Computed values

1. C₈H₁₀FN₃O₅ (space group #4): r2SCAN+rVV10 modulus of rigidity 8.5 GPa, Young's modulus E 22.1 GPa, Poisson coefficient 0.30, mass density 1.74 g/cc, bulk modulus 16.3 GPa, universal anisotropy index (5G_V/GR + KV/KR − 6) 2.6
2. Cl₂FrNa (space group #129): r2SCAN+rVV10 splitting of the top two valence bands 0.00 eV
3. Co₂Sc₇Se₂(0 1 0) surface (space group #44), 13.8 Å thick: HSE06 (remark: doubtful: it includes the strain energy of another functional's geometry) specific surface energy 1.84 J m⁻²
4. HgN2 (space group C2/m): r2SCANh calculated energy band gap 1.22 eV
5. Br₈Ca₂SnSr (space group #10): r2SCAN+rVV10 energy above the convex hull 35 meV atom⁻¹, cohesive energy Ec 3.74 eV/atom, mass density 3.78 g/cc, SOC-corrected formation energy -1.922 eV/atom
6. ZrPtNiZn (space group I-4m2): HSEsol average volume per atom 15.0 Å³ per atom
7. La2ZrRh4Sb3 (space group P-4m2): r2SCAN average volume per atom 21.7 Å³ per atom
8. MoRhTa₆W₄ (space group #44): r2SCAN mass density 16.83 g/cc, avg. NN distance rNN 2.776 Å, unit-cell edge length a 4.552 Å, lattice parameter b 6.425 Å, lattice parameter c 13.63 Å, Rh-site bond length averaged over the 8 nearest neighbours 2.796 Å
9. CaGaSn (space group #156): r2SCAN L* (CIELAB colour) 73, CIE 1976 a* coordinate 6, b* (CIELAB color) 1, chroma C* 6
10. Al₆Mg₆O₂₀SrTi₂ (space group #148), neutral missing O atom, O-rich regime: r2SCAN+U energy of formation 6.66 eV
11. Cu₂Hf₂Mg (space group #127): r2SCAN small-sphere absorption in water over the 400–700 nm range 19 μm²/μm³, small-sphere absorption in water over the 700–1350 nm range 4.6 μm²/μm³
12. F₇SnY (space group #14), Tm incorporated on the Y sublattice, optimal growth conditions for forming the defect: r2SCAN with HSE06 band edges (remark: further charges may be stable) E_f(q = 0, EF = E_VBM) 0.13 eV
13. Ba₂Se₄Si(0 1 1) surface (space group #11), top layer Ba, then 2 Se, from the bulk band edges: r2SCAN+rVV10 surface electron affinity 1.97 eV
14. AcScO3 (space group R-3c): r2SCAN+rVV10 net spin moment 0.00 Bohr magnetons per atom
15. sellaite (magnesium fluoride), Cu at an interstitial site: r2SCAN with HSE06 band edges no. of unpaired electrons for defect charge +3 2, no. of unpaired electrons for defect charge +2 1, no. of unpaired electrons for defect charge +1 0.00, no. of unpaired electrons for defect charge 0 1, no. of unpaired electrons for defect charge -1 0.00
16. Lu2NiMnO6 (space group P21/c): r2SCAN+U width of the fully spin-polarized energy window below the VBM 0.37 eV, conduction band edge splitting ΔEc between spin channels 0.78 eV
17. BaS₅Sn₂ (space group #56), p-type carriers: r2SCAN + SOC thermopower at 900 K for a doping level of 1e+18 cm⁻³ 788 μV/K, thermopower at 900 K for a doping level of 1e+19 cm⁻³ 590 μV/K, thermopower at 900 K for a doping level of 1e+20 cm⁻³ 392 μV/K, thermopower at 900 K for a doping level of 1e+21 cm⁻³ 193 μV/K
18. 2H-tungsten ditelluride (space group #194): r2SCAN+rVV10 softest optical mode frequency at q = 0 (negative if unstable) 21.66 cm-1
19. Mg₆Mn₅Ni₄O₂₀ (space group #5): r2SCAN+U average volume per atom 10.3 Å³ per atom
20. Sc4RhCu2In (space group R-3m), at 16 GPa: r2SCAN dilatation ΔV/V -11.76 %
21. Al₂S₆SiSr (space group #15): r2SCAN+rVV10 principal EFG component Vzz at the Sr site -5.47 ×10²¹ V/m², electric field gradient asymmetry η at the strontium nucleus 0.12, Sr quadrupolar coupling constant CQ (absolute value) 40.3 MHz, frequency of the uppermost Sr NQR line 6.71 MHz, principal EFG component Vzz at the Al site -1.71 ×10²¹ V/m², electric field gradient asymmetry η at the aluminum nucleus 0.19
22. SSe₉Zr₅ (space group #8): PET-MAD-S 1.6+D3(BJ) (machine-learned potential) formation energy per atom -1.61 eV/atom
23. amorphous Ta58Y31Hf11 oxide: r2SCAN with HSE06's shift (remark: a learned potential made the glass) calculated optical band gap (Tauc) 4.806 eV, refractive index n at λ = 633 nm 2.077
24. CoNiSnZn (space group #216): r2SCAN D(EF) 0.26 per eV per atom
25. Ge₂PtYb (space group #71): r2SCAN L* (CIELAB colour) 74, CIE 1976 a* coordinate 0.00, b* (CIELAB color) 3, chroma C* 3
26. As₃LaMg₃ (space group #194), p-type carriers: HSE06 + SOC thermopower at 900 K for a doping level of 1e+18 cm⁻³ 625 μV/K, thermopower at 900 K for a doping level of 1e+19 cm⁻³ 475 μV/K, thermopower at 900 K for a doping level of 1e+20 cm⁻³ 282 μV/K, thermopower at 900 K for a doping level of 1e+21 cm⁻³ 132 μV/K
27. O3-type NaCrS2 (space group R-3m): r2SCAN and HSE06 ωLO,max 369 cm-1
28. BaCa₃Pd(101̄0) surface (space group #194), 7.0 Å thick: HSE06 calculated energy band gap 0.00 eV
29. BaLi₂SnTe₄ (space group #121): r2SCAN+rVV10 formation energy per atom -1.06 eV/atom
30. Mo₆Na₉O₂₄Sc (space group #148): HSE06 calculated minimum vertical gap between the valence and conduction bands 5.74 eV
31. MnSO4 (space group Pnma): HSE06 calculated minimum vertical gap between the valence and conduction bands 5.93 eV
32. Sc4Mg3Rh (space group P4/mmm): r2SCAN optical reflectivity R at 450 nm 47 %, optical reflectivity R at 550 nm 50 %, optical reflectivity R at 633 nm 53 %, optical reflectivity R at 650 nm 54 %